Simulation summary

Co6BGe2 in P-62m, No. 189; PBEsol+DMFT; Sommerfeld coefficient: 69.201 mJ/(mol K²)